First-principles data

We ran DFT-HSE06 on CsV2Br6 (space group C2/m) and found that its calculated band gap is 1.1 eV.

When N on O's site in AgCuO2 (space group C2/m) (in equilibrium with the phases into which the crystal would decompose) is calculated with r2SCAN with HSE06 band edges (remark: further charges may be stable), the formation energy with Fermi level in mid gap is 4.26 eV.

When the (0001) surface of W2SeS3 (space group P-6m2) (ending in S over W, S, S, W, S and Se, from the bulk band edges) is calculated with r2SCAN+rVV10, the surface ionization energy is 5.2 eV.

When Rb₂PaI₂Br₄ (space group #139) is calculated with r2SCAN+rVV10, the nearest neighbours (Pa–Br) is 2.78 Å, the nearest neighbours (Pa–I) is 3.04 Å and the nearest neighbours (Rb–I) is 3.89 Å.

We ran DFT-r2SCAN on Ru₂NiCuAl₂ (space group #99) (external pressure of 5 GPa) and found that its lattice constant a is 2.935 Å, its lattice constant c is 17.13 Å, its density is 8.514 g/cm³ and its mean distance to the nearest neighbour is 2.506 Å.

When MgMnGa₂ (space group #123) is calculated with DFT-r2SCAN, the states at the Fermi level per eV per atom of its element (Mn 3d) is 0.37, the states at the Fermi level per eV per atom of its element (Ga 4s) is 0.046 and the states at the Fermi level per eV per atom of its element (Ga 4p) is 0.21.

We ran HSE06 with r2SCAN's spin-orbit shift on a vertical WSTe/WS₂ heterostructure of monolayers and found that its calculated lower sheet's gap is 2.04 eV and its calculated upper sheet's gap is 1.65 eV.

When Na (100) (Im3̄m) on top of Pb₂ZrTiO₆ (110) (I4mm) [perovskite (100)] is calculated with r2SCAN+rVV10 (remark: this method failed a lab check: work of separation), the work of separation is 1.13 J/m².

When CaMoF₆ (space group #12) is calculated with r2SCAN+U, the net magnetic moment is 0.0 μB/atom.

When B at the Si position in amorphous Si₄N₂O₅ is calculated with DFT-HSE06 (remark: this method missed its lab check in oxides; a learned potential made the glass; HSE06 spreads holes too much in silica; only 3 of 6 sites gave a value), the standard deviation over sites of the vertical level above valence band (charge -1 to 0) is 0.43 eV.

We ran DFT-r2SCAN on LaY2MgC (space group P4/mmm) and found that its field gradient Vzz (La) is -31.9 ×10²¹ V/m², its field gradient's asymmetry (La) is 0.00, its quadrupole coupling size (La) is 159 MHz, its highest NQR line (La) is 34.1 MHz, its field gradient Vzz (Y) is -23.1 ×10²¹ V/m² and its field gradient's asymmetry (Y) is 0.07.

When AcCrO₃ (space group #221) is calculated with r2SCAN+U, the electrons per atom (filled shells, O 2p) is 4.9 and the band centre from the valence band top (filled shells, O 2p) is -3.20 eV.

We ran r2SCAN + spin-orbit coupling on Y2MnInC (space group P4/mmm) and found that its magnetic anisotropy constant is -0.11 MJ/m³ and its magnetic anisotropy energy is -0.067 meV per magnetic atom.

When an Al (111) (Fm3̄m) contact on BaSnF₆ (112̄0) (R3̄) is calculated with r2SCAN+rVV10 with HSE06 band edges (remark: this method failed a lab check: a barrier's change between two metals on one substrate), the electron barrier is 0.340 eV and the hole barrier is 7.41 eV.

We ran DFT-r2SCAN on ScAuZn₃ (space group #44) and found that its plasma frequency is 5.34 eV, its rms Fermi velocity is 7.21 ×10⁵ m/s, its resistivity times mean free path is 12.9 ×10⁻¹⁶ Ω m², its lowest plasma frequency is 4.93 eV, its highest plasma frequency is 5.78 eV and its resistivity times mean free path along best axis is 11.1 ×10⁻¹⁶ Ω m².

We ran r2SCAN with HSE06 band edges on Cu at an interstitial site in wurtzite BP (space group #186) (under the most favorable growth conditions for the defect) and found that its formation energy with Fermi level at valence band top (charge +1) is 3.57 eV, its formation energy with Fermi level at valence band top (charge 0) is 5.22 eV and its formation energy with Fermi level at valence band top (charge -1) is 7.57 eV.